DFT results

Tl2NbO3F in I4mm, #107 by r2SCAN → cell volume 237.0 Å³, number of atoms in the cell 14
CsZnTiOF5 in Imma by r2SCAN → cell volume 555.8 Å³, number of formula units Z 4